Calculations on Ba migration by the interstitial mechanism in Ba3In2O6 [I4/mmm] (charge: 2, path: the easiest) with r2SCAN on a learned potential's paths yield a diffusion energy barrier of 0.71 eV.
Calculations on diffusion of S-site N via S vacancies in bulk 2H-tungsten disulfide (singly positive) with HSE06 hybrid DFT yield a migration energy barrier Em parallel to the (0 0 1) plane of 3.68 eV and a highest solute-jump saddle-point energy Esp of 3.68 eV.
With r2SCAN meta-GGA, we obtain for Al migration by the interstitial mechanism in TiO2 (anatase, charge +3) (remark: this method missed its lab check) a 3D migration barrier of 1.09 eV.
With r2SCAN meta-GGA, we obtain for Al migration by the interstitial mechanism in ZrO2 [P42/nmc] (tetragonal, charge +3) (remark: 1 of the search's elastic bands or relaxations gave no result, which could hide a lower path; The r2SCAN search in 96 sites also met a path whose top is at only about 2.1 eV) a migration energy barrier Em parallel to the (0 0 1) plane of 3.15 eV and an upper bound on the 3D migration barrier of 3.33 eV.
Calculations on Li migration by the interstitial mechanism in Y3Al5O12 (garnet, charge +1) with RPA+ on HSE06's orbitals (remark: this method missed its lab check) yield a 3D migration barrier of 0.28 eV.
With RPA+ on r2SCAN's orbitals, we obtain for Ge migration by the vacancy mechanism in GaP (zinc-blende, on Ga's site, paired with a vacancy of Ga, charge -2) (remark: this method missed its lab check) a 3D migration barrier of 2.37 eV.
Calculations on Zn migration by the vacancy mechanism in AlN (wurtzite, on Al's site, paired with a vacancy of Al, charge -4) with RPA+ on r2SCAN's orbitals (remark: The guest and the vacancy have formal charges of one sign, so they may repel, and be kept together only by the definition; this method missed its lab check) yield an energy barrier for diffusion within the (0 0 1) plane of 2.35 eV.
With RPA+ on r2SCAN's orbitals, we obtain for interstitial C (Cᵢ) diffusion in rutile tin dioxide (net charge +4) (remark: this method missed its lab check) a ΔEm ([0 0 1] direction) of 0.99 eV.
Calculations on interstitial Se (Seᵢ) diffusion in CdInPSe [R3m] (path: the easiest) with HSE06 on a learned potential's paths yield a diffusion energy barrier of 0.74 eV.
With r2SCAN on a learned potential's paths, we obtain for V(Cu) migration in BaCu₂O₂ [I4₁/amd] (ion charge: 1, path: the easiest) a diffusion energy barrier of 0.95 eV.
With HSE06 hybrid DFT, we obtain for interstitial Sn (Snᵢ) diffusion in CdTe (cadmium telluride) (doubly positive) (remark: this method missed its lab check) a 3D migration barrier of 0.90 eV.
With r2SCAN meta-GGA, we obtain for diffusion of Mo-site Cr via Mo vacancies in Mo (molybdenum) a 3D migration barrier of 1.38 eV, a highest solute-jump saddle-point energy Esp of 1.14 eV, an Ea for diffusion of 4.41 eV, a vacancy formation energy (Evf) of 3.07 eV and a solute-vacancy binding energy (positive = attractive) of 0.03 eV. In experiments on Mo (phase not stated), the activation energy of diffusion is 81.8 kcal/mol (single crystal, for Cr, 1273 to 1423 K, tracer).
With RPA+ on HSE06's orbitals, we obtain for Fe migration by the interstitial mechanism in HfSiO4 (zircon-type, charge +3, unpaired electrons: 5) (remark: this method missed its lab check) a ΔEm ([0 0 1] direction) of 0.43 eV.
Calculations on diffusion of Ca-site Sn via Ca vacancies in fluorite-type calcium fluoride (net charge 0) with r2SCAN meta-GGA yield a 3D migration barrier of 1.77 eV and a highest solute-jump saddle-point energy Esp of 1.38 eV.
With CCSD(T) embedded in RPA+, we obtain for La migration by the interstitial mechanism in Si (diamond-cubic, charge +3) (remark: At the highest saddle the closed shell isn't the lowest electronic state; If the spin changes on the way, to 2 unpaired electrons, the barrier in r2SCAN could be as low as 0.94 eV; If the spin changes on the way, to 2 unpaired electrons, the barrier in HSE06 could be as low as 1.17 eV; The program warned of gap_may_close) a 3D migration barrier of 1.14 eV.
Calculations on interstitial Na (Naᵢ) diffusion in rhombohedral lanthanum aluminate (singly positive) with RPA+ on HSE06's orbitals (remark: this method missed its lab check) yield a 3D migration barrier of 1.21 eV.